{"compound": "1T-PdS2", "space_group": "P-3m1", "method": "r2SCAN+rVV10", "S-site V_zz [×10²¹ V/m²]": -0.71, "asymmetry parameter of the electric field gradient at S": 0.00, "magnitude of e²qQ/h at the S site [MHz]": 1.19, "highest pure quadrupole resonance frequency of sulfur [MHz]": 0.597}
{"compound": "La2CoAg", "space_group": "Amm2", "method": "DFT (r2SCAN)", "Co-site V_zz [×10²¹ V/m²]": 3.92, "asymmetry parameter of the electric field gradient at Co": 0.02, "magnitude of e²qQ/h at the Co site [MHz]": 39.8, "highest pure quadrupole resonance frequency of cobalt [MHz]": 8.53, "Ag-site V_zz [×10²¹ V/m²]": -11.6, "asymmetry parameter of the electric field gradient at Ag": 0.37}
{"compound": "trigonal RbPbMn₂Cl₈ (rubidium lead manganese chloride)", "space_group": "P-3", "method": "r2SCAN+U+rVV10", "Mn-site V_zz [×10²¹ V/m²]": -2.35, "asymmetry parameter of the electric field gradient at Mn": 0.00, "magnitude of e²qQ/h at the Mn site [MHz]": 18.8, "highest pure quadrupole resonance frequency of manganese [MHz]": 5.63}
{"compound": "orthorhombic TaO(AsO₄)", "space_group": "Pnma", "method": "DFT (r2SCAN)", "Ta-site V_zz [×10²¹ V/m²]": 9.52, "asymmetry parameter of the electric field gradient at Ta": 0.54, "magnitude of e²qQ/h at the Ta site [MHz]": 730, "highest pure quadrupole resonance frequency of tantalum [MHz]": 152, "As-site V_zz [×10²¹ V/m²]": 1.44, "asymmetry parameter of the electric field gradient at As": 0.67}
{"compound": "MnAl(HPO4)2(OH)·6H2O", "space_group": "P-1", "method": "r2SCAN+U+rVV10", "Mn-site V_zz [×10²¹ V/m²]": -3.34, "asymmetry parameter of the electric field gradient at Mn": 0.60, "magnitude of e²qQ/h at the Mn site [MHz]": 26.6, "highest pure quadrupole resonance frequency of manganese [MHz]": 7.52}
{"compound": "RbAc2CoO5", "space_group": "P4/mbm", "method": "r2SCAN+U", "Rb-site V_zz [×10²¹ V/m²]": -5.55, "asymmetry parameter of the electric field gradient at Rb": 0.00, "magnitude of e²qQ/h at the Rb site [MHz]": 17.9, "highest pure quadrupole resonance frequency of rubidium [MHz]": 8.96, "Co-site V_zz [×10²¹ V/m²]": 15.9, "asymmetry parameter of the electric field gradient at Co": 0.07}
{"compound": "triclinic C₁₆H₁₅AgN₄O₃S", "space_group": "P-1", "method": "r2SCAN+rVV10", "Ag-site V_zz [×10²¹ V/m²]": -15.1, "asymmetry parameter of the electric field gradient at Ag": 0.11, "S-site V_zz [×10²¹ V/m²]": -1.06, "asymmetry parameter of the electric field gradient at S": 0.48, "magnitude of e²qQ/h at the S site [MHz]": 1.78, "highest pure quadrupole resonance frequency of sulfur [MHz]": 0.925}
{"compound": "Sc3AlO6", "space_group": "R-3", "method": "DFT (r2SCAN)", "Sc-site V_zz [×10²¹ V/m²]": -3.11, "asymmetry parameter of the electric field gradient at Sc": 0.37, "magnitude of e²qQ/h at the Sc site [MHz]": 16.6, "highest pure quadrupole resonance frequency of scandium [MHz]": 3.50}
{"compound": "Ti4V2Mo5", "space_group": "P-1", "method": "DFT (r2SCAN)", "V-site V_zz [×10²¹ V/m²]": 1.45, "asymmetry parameter of the electric field gradient at V": 0.83, "magnitude of e²qQ/h at the V site [MHz]": 1.82, "highest pure quadrupole resonance frequency of vanadium [MHz]": 0.362}
{"compound": "tetragonal intermetallic FeNi₆Cu", "space_group": "P4/mmm", "method": "DFT (r2SCAN)", "Fe-site V_zz [×10²¹ V/m²]": -0.39, "asymmetry parameter of the electric field gradient at Fe": 0.00, "Cu-site V_zz [×10²¹ V/m²]": 0.29, "asymmetry parameter of the electric field gradient at Cu": 0.00, "magnitude of e²qQ/h at the Cu site [MHz]": 1.54, "highest pure quadrupole resonance frequency of copper [MHz]": 0.769}
{"compound": "tetragonal intermetallic LaPt₃Sn", "space_group": "I4mm", "method": "DFT (r2SCAN)", "La-site V_zz [×10²¹ V/m²]": 7.44, "asymmetry parameter of the electric field gradient at La": 0.00, "magnitude of e²qQ/h at the La site [MHz]": 37.0, "highest pure quadrupole resonance frequency of lanthanum [MHz]": 7.94, "Sn-site V_zz [×10²¹ V/m²]": -13.1, "asymmetry parameter of the electric field gradient at Sn": 0.00}
{"compound": "orthorhombic intermetallic LaPd₂Sn₃", "space_group": "Pbcm", "method": "DFT (r2SCAN)", "La-site V_zz [×10²¹ V/m²]": 5.02, "asymmetry parameter of the electric field gradient at La": 0.44, "magnitude of e²qQ/h at the La site [MHz]": 25.0, "highest pure quadrupole resonance frequency of lanthanum [MHz]": 5.26}
{"compound": "tetragonal KCaHF₂", "space_group": "P4/mmm", "method": "DFT (r2SCAN)", "F-site V_zz [×10²¹ V/m²]": 0.37, "asymmetry parameter of the electric field gradient at F": 0.66}
{"compound": "orthorhombic UZrS₃ (uranium zirconium sulfide)", "space_group": "Pnma", "method": "DFT (r2SCAN)", "Zr-site V_zz [×10²¹ V/m²]": -4.50, "asymmetry parameter of the electric field gradient at Zr": 0.48, "magnitude of e²qQ/h at the Zr site [MHz]": 19.1, "highest pure quadrupole resonance frequency of zirconium [MHz]": 5.51}
{"compound": "orthorhombic intermetallic MgInBi", "space_group": "Pnma", "method": "r2SCAN+rVV10", "Mg-site V_zz [×10²¹ V/m²]": 0.33, "asymmetry parameter of the electric field gradient at Mg": 0.15, "magnitude of e²qQ/h at the Mg site [MHz]": 1.60, "highest pure quadrupole resonance frequency of magnesium [MHz]": 0.477, "In-site V_zz [×10²¹ V/m²]": -6.50, "asymmetry parameter of the electric field gradient at In": 0.17}
{"compound": "tetragonal SrMg₄Si₂ (strontium magnesium silicide)", "space_group": "P4₂/mnm", "method": "DFT (r2SCAN)", "Sr-site V_zz [×10²¹ V/m²]": 0.44, "asymmetry parameter of the electric field gradient at Sr": 0.08, "magnitude of e²qQ/h at the Sr site [MHz]": 3.22, "highest pure quadrupole resonance frequency of strontium [MHz]": 0.536, "Mg-site V_zz [×10²¹ V/m²]": 0.74, "asymmetry parameter of the electric field gradient at Mg": 0.75}
{"compound": "tetragonal CsRhIrSb₂ (cesium rhodium iridium antimonide)", "space_group": "I-4m2", "method": "r2SCAN+rVV10", "Cs-site V_zz [×10²¹ V/m²]": -7.76, "asymmetry parameter of the electric field gradient at Cs": 0.00, "magnitude of e²qQ/h at the Cs site [MHz]": 0.643, "highest pure quadrupole resonance frequency of cesium [MHz]": 0.138, "Rh-site V_zz [×10²¹ V/m²]": 3.35, "asymmetry parameter of the electric field gradient at Rh": 0.00}
{"compound": "orthorhombic Nd₃MoO₇ (neodymium molybdenum oxide)", "space_group": "P2₁2₁2₁", "method": "r2SCAN+U", "Mo-site V_zz [×10²¹ V/m²]": -3.61, "asymmetry parameter of the electric field gradient at Mo": 0.45, "magnitude of e²qQ/h at the Mo site [MHz]": 1.92, "highest pure quadrupole resonance frequency of molybdenum [MHz]": 0.556}
{"compound": "rhombohedral intermetallic RhPd₂Ag", "space_group": "R-3m", "method": "DFT (r2SCAN)", "Ag-site V_zz [×10²¹ V/m²]": -1.48, "asymmetry parameter of the electric field gradient at Ag": 0.00}
{"compound": "Pt2MnAl", "space_group": "I4/mmm", "method": "DFT (r2SCAN)", "Mn-site V_zz [×10²¹ V/m²]": 0.35, "asymmetry parameter of the electric field gradient at Mn": 0.00, "magnitude of e²qQ/h at the Mn site [MHz]": 2.77, "highest pure quadrupole resonance frequency of manganese [MHz]": 0.831, "Al-site V_zz [×10²¹ V/m²]": -0.04}
{"compound": "monoclinic Ti₅C₄O", "space_group": "C2/m", "method": "DFT (r2SCAN)", "O-site V_zz [×10²¹ V/m²]": 0.49, "asymmetry parameter of the electric field gradient at O": 0.66, "magnitude of e²qQ/h at the O site [MHz]": 0.301, "highest pure quadrupole resonance frequency of oxygen [MHz]": 0.084}
{"compound": "Mg6PtAg2", "space_group": "P-3m1", "method": "DFT (r2SCAN)", "Ag-site V_zz [×10²¹ V/m²]": -1.03, "asymmetry parameter of the electric field gradient at Ag": 0.00}
{"compound": "triclinic C₁₅H₁₀Br₂O", "space_group": "P-1", "method": "r2SCAN+rVV10", "O-site V_zz [×10²¹ V/m²]": -18.1, "asymmetry parameter of the electric field gradient at O": 0.89, "magnitude of e²qQ/h at the O site [MHz]": 11.2, "highest pure quadrupole resonance frequency of oxygen [MHz]": 3.02}
{"compound": "Y2PSe", "space_group": "Pmmn", "method": "DFT (r2SCAN)", "P-site V_zz [×10²¹ V/m²]": 1.42, "asymmetry parameter of the electric field gradient at P": 0.30, "Se-site V_zz [×10²¹ V/m²]": -1.81, "asymmetry parameter of the electric field gradient at Se": 0.27}